First-principles data

La6AgIn (P-6m2); PBEsol; unit cell volume: 237.8 Å³; number of atoms in the cell: 8
Ca2SrCuO4 (Cmmm); SevenNet-l3i5 (machine-learned potential); unit cell volume: 235.8 Å³; number of formula units Z: 2